DFT results

Formula, Space group, Theory, Remark, Result
monolayer MoSSe (S side down) on VS2, -, r2SCAN+rVV10, -, work of separation without relaxation 0.343 J/m2; interfacial spacing 3.13 Å; work function Φ of the contact 5.69 eV; E_vac(with sheet) − E_vac(without sheet) -0.881 eV
orthorhombic Ca3Ga4O9, #35, r2SCAN, signs depend on the cell's orientation, piezoelectric stress coefficient e15 -0.10 C/m²; piezoelectric stress coefficient e24 -0.33 C/m²; piezoelectric stress coefficient e31 -0.27 C/m²; piezoelectric stress coefficient e32 -0.18 C/m²; piezoelectric stress coefficient e33 -0.01 C/m²
monoclinic Ag2Fe2ZrO5, #12, r2SCAN+U, -, computed bandgap 0.00 eV
Ho7FeI12, R-3, r2SCAN+rVV10, -, net non-4f magnetic moment 1 μB per formula unit; magnetisation excluding the 4f contribution 0.016 T